First-principles data

Ga2 Ni1 O6 Te1 (C2/c, no. 15) by r2SCAN+U -> second-order elastic constant C44 69.3 GPa, second-order elastic constant C55 53.5 GPa, second-order elastic constant C66 38.3 GPa, second-order elastic constant C15 -4.4 GPa, second-order elastic constant C25 21.3 GPa, second-order elastic constant C35 12.0 GPa